DFT results

La6CoIn2C [R-3] by DFT (r2SCAN) → La 5d partial density of states at the Fermi level per eV per La atom 0.83, La 4f partial density of states at the Fermi level per eV per La atom 0.083, Co 3d partial density of states at the Fermi level per eV per Co atom 0.19, In 5s partial density of states at the Fermi level per eV per In atom 0.009, In 5p partial density of states at the Fermi level per eV per In atom 0.31, C 2p partial density of states at the Fermi level per eV per C atom 0.15
ZrSc8N6 [#148] by DFT (r2SCAN) → Sc 3d partial density of states at the Fermi level per eV per Sc atom 0.47, Zr 4d partial density of states at the Fermi level per eV per Zr atom 0.70, N 2p partial density of states at the Fermi level per eV per N atom 0.037
PtMn2Sb6 [#162] by DFT (r2SCAN) → Mn 3d partial density of states at the Fermi level per eV per Mn atom 0.37, Pt 5d partial density of states at the Fermi level per eV per Pt atom 0.22, Sb 5s partial density of states at the Fermi level per eV per Sb atom 0.033, Sb 5p partial density of states at the Fermi level per eV per Sb atom 0.27
Sn2CaSr [#123] by DFT (r2SCAN) → Sr 4d partial density of states at the Fermi level per eV per Sr atom 0.16, Ca 3d partial density of states at the Fermi level per eV per Ca atom 0.16, Sn 5s partial density of states at the Fermi level per eV per Sn atom 0.035, Sn 5p partial density of states at the Fermi level per eV per Sn atom 0.34
CdYb [#221] by DFT (r2SCAN) → Yb 5d partial density of states at the Fermi level per eV per Yb atom 0.71, Yb 4f partial density of states at the Fermi level per eV per Yb atom 0.99, Cd 4d partial density of states at the Fermi level per eV per Cd atom 0.008
RhRuBa2Si2 [#115] by r2SCAN+rVV10 → Ba 5d partial density of states at the Fermi level per eV per Ba atom 0.61, Ru 4d partial density of states at the Fermi level per eV per Ru atom 0.46, Rh 4d partial density of states at the Fermi level per eV per Rh atom 0.22, Si 3p partial density of states at the Fermi level per eV per Si atom 0.26
PtPd6Mo [#38] by DFT (r2SCAN) → Mo 4d partial density of states at the Fermi level per eV per Mo atom 2.09, Pd 4d partial density of states at the Fermi level per eV per Pd atom 0.53, Pt 5d partial density of states at the Fermi level per eV per Pt atom 0.55
Y5LaTe6 [#12] by r2SCAN+rVV10 → La 5d partial density of states at the Fermi level per eV per La atom 0.98, La 4f partial density of states at the Fermi level per eV per La atom 0.23, Y 4d partial density of states at the Fermi level per eV per Y atom 0.88, Te 5s partial density of states at the Fermi level per eV per Te atom 0.009, Te 5p partial density of states at the Fermi level per eV per Te atom 0.078